Calculated properties

* NbFe5Al4 intermetallic [No. 123]: r2SCAN resistivity times mean free path along worst axis 42.0 ×10⁻¹⁶ Ω m²
* NbRhPd2 intermetallic [No. 123]: r2SCAN resistivity times mean free path along worst axis 31.1 ×10⁻¹⁶ Ω m²
* SrMg3In2 intermetallic [No. 12]: r2SCAN resistivity times mean free path along worst axis 36.2 ×10⁻¹⁶ Ω m²
* Sc5ZnIn4 intermetallic [No. 123]: r2SCAN resistivity times mean free path along worst axis 128 ×10⁻¹⁶ Ω m²
* V2WS6 (vanadium tungsten sulfide) [No. 12]: r2SCAN+rVV10 resistivity times mean free path along worst axis 345 ×10⁻¹⁶ Ω m²
* Ba3Pt4In4 intermetallic [No. 71]: r2SCAN resistivity times mean free path along worst axis 40.9 ×10⁻¹⁶ Ω m²
* LaMn6Sn4Ge2 (lanthanum manganese tin germanide) [No. 191]: r2SCAN resistivity times mean free path along worst axis 20.9 ×10⁻¹⁶ Ω m², spin polarisation of current 37 %
* Pd2AgBi2 [Immm]: r2SCAN resistivity times mean free path along worst axis 19.0 ×10⁻¹⁶ Ω m²
* MgZr2Ir2 intermetallic [No. 127]: r2SCAN resistivity times mean free path along worst axis 16.7 ×10⁻¹⁶ Ω m²
* PSb2Sc5 [No. 62]: r2SCAN resistivity times mean free path along worst axis 52.1 ×10⁻¹⁶ Ω m²
* Pd3Ag2Au intermetallic [No. 11]: r2SCAN resistivity times mean free path along worst axis 12.8 ×10⁻¹⁶ Ω m²
* Ca5Rh intermetallic [No. 62]: r2SCAN resistivity times mean free path along worst axis 31.8 ×10⁻¹⁶ Ω m²
* IrPdBi6 [R-3]: r2SCAN+rVV10 resistivity times mean free path along worst axis 21.2 ×10⁻¹⁶ Ω m²
* Sr2CaPd8Pt intermetallic [No. 166]: r2SCAN resistivity times mean free path along worst axis 35.9 ×10⁻¹⁶ Ω m²
* NiScPa2S5 (nickel scandium protactinium sulfide) [No. 36]: r2SCAN resistivity times mean free path along worst axis 230 ×10⁻¹⁶ Ω m², spin polarisation of current 0.0 %
* ScNb3Fe8 intermetallic [No. 160]: r2SCAN resistivity times mean free path along worst axis 18.7 ×10⁻¹⁶ Ω m², spin polarisation of current -21 %
* Ba2Ag4In3Sn intermetallic [No. 115]: r2SCAN resistivity times mean free path along worst axis 87.7 ×10⁻¹⁶ Ω m²
* AsC2InZr4 [No. 187]: r2SCAN resistivity times mean free path along worst axis 67.6 ×10⁻¹⁶ Ω m²
* Cu5AuGe2 [I4/mmm]: r2SCAN resistivity times mean free path along worst axis 8.42 ×10⁻¹⁶ Ω m²
* ZrAgIn intermetallic [No. 194]: r2SCAN resistivity times mean free path along worst axis 30.9 ×10⁻¹⁶ Ω m²
* V5MoRu4 [P4/mmm]: r2SCAN resistivity times mean free path along worst axis 12.0 ×10⁻¹⁶ Ω m², spin polarisation of current 26 %
* SnBi intermetallic [No. 12]: r2SCAN+rVV10 resistivity times mean free path along worst axis 11.2 ×10⁻¹⁶ Ω m²
* La4Bi2N (lanthanum bismuth nitride) [No. 139]: r2SCAN+rVV10 resistivity times mean free path along worst axis 39.9 ×10⁻¹⁶ Ω m², spin polarisation of current 28 %
* Y3Mg2In4 intermetallic [No. 12]: r2SCAN resistivity times mean free path along worst axis 25.2 ×10⁻¹⁶ Ω m²
* Li7Sn3 [P21/m]: r2SCAN resistivity times mean free path along worst axis 45.4 ×10⁻¹⁶ Ω m²
* TaMnCo intermetallic [No. 74]: r2SCAN resistivity times mean free path along worst axis 17.1 ×10⁻¹⁶ Ω m², spin polarisation of current -6 %
* FeCr2IrO8 (iron chromium iridium oxide) [No. 65]: r2SCAN+U resistivity times mean free path along worst axis 29.5 ×10⁻¹⁶ Ω m², spin polarisation of current -56 %
* Hf4NbC4 (hafnium niobium carbide) [No. 87]: r2SCAN resistivity times mean free path along worst axis 16.4 ×10⁻¹⁶ Ω m²
* Cl5F4Pu4 [No. 87]: r2SCAN+U resistivity times mean free path along worst axis 178 ×10⁻¹⁶ Ω m², spin polarisation of current 100 %
* V4Ru3Pt2 intermetallic [No. 12]: r2SCAN resistivity times mean free path along worst axis 14.4 ×10⁻¹⁶ Ω m², spin polarisation of current 12 %
* BaYPt2Zn2 intermetallic [No. 164]: r2SCAN resistivity times mean free path along worst axis 30.6 ×10⁻¹⁶ Ω m²
* La2CoSe (lanthanum cobalt selenide) [No. 63]: r2SCAN+rVV10 resistivity times mean free path along worst axis 493 ×10⁻¹⁶ Ω m²